DFT results

Task: estimate the r2SCAN result for TiGeSi$_2$O$_8$ in Immm.
Answer: average nearest-neighbor distance around Ti (CN = 6) 1.926 Å